First-principles data

Ti5Pd5Cu2 (C2/m) was studied in DFT (r2SCAN), where its colour CIELAB (L*) equals 77, its colour CIELAB (a*) equals 1, its colour CIELAB (b*) equals 1 and its colour CIELAB (C*) equals 1.